Simulation summary

Calculations on In2Cu3Pd4 (space group C2/m) with r2SCAN yield an optical absorption per unit volume of a small spherical particle in water between 400 and 700 nm of 26 μm²/μm³ and an optical absorption per unit volume of a small spherical particle in water between 700 and 1350 nm of 4.6 μm²/μm³.
Calculations on In4Ag2PdLa (space group R-3m) with r2SCAN yield an optical absorption per unit volume of a small spherical particle in water between 400 and 700 nm of 15 μm²/μm³ and an optical absorption per unit volume of a small spherical particle in water between 700 and 1350 nm of 5.8 μm²/μm³.
Calculations on K4NaMg3F12 (space group Im-3m) with r2SCAN yield an optical absorption per unit volume of a small spherical particle in water between 400 and 700 nm of 0.19 μm²/μm³ and an optical absorption per unit volume of a small spherical particle in water between 700 and 1350 nm of 1.2 μm²/μm³.
Calculations on NiLaSi3 (space group I4mm) with r2SCAN yield an optical absorption per unit volume of a small spherical particle in water between 400 and 700 nm of 11 μm²/μm³ and an optical absorption per unit volume of a small spherical particle in water between 700 and 1350 nm of 4.5 μm²/μm³.
With r2SCAN, we obtain for Y2ScPdO (space group P4/mmm) an optical absorption per unit volume of a small spherical particle in water between 400 and 700 nm of 22 μm²/μm³ and an optical absorption per unit volume of a small spherical particle in water between 700 and 1350 nm of 8.9 μm²/μm³.
With r2SCAN, we obtain for ZrSc5P6 (space group C2/m) an optical absorption per unit volume of a small spherical particle in water between 400 and 700 nm of 13 μm²/μm³ and an optical absorption per unit volume of a small spherical particle in water between 700 and 1350 nm of 6.2 μm²/μm³.
With r2SCAN, we obtain for BiAg5Ba6 (space group Immm) an optical absorption per unit volume of a small spherical particle in water between 400 and 700 nm of 23 μm²/μm³ and an optical absorption per unit volume of a small spherical particle in water between 700 and 1350 nm of 10 μm²/μm³.
Calculations on ordered MgGa2.5Al0.5 (space group Pbam) with r2SCAN yield an optical absorption per unit volume of a small spherical particle in water between 400 and 700 nm of 4.0 μm²/μm³ and an optical absorption per unit volume of a small spherical particle in water between 700 and 1350 nm of 0.93 μm²/μm³.